DFT results

- 3R-Nb2CS2: r2SCAN+rVV10 total spin moment per formula unit 0.00 μB
- copper iodide (P63/mmc): vdW-DF3-opt2 total spin moment per formula unit 0.00 μB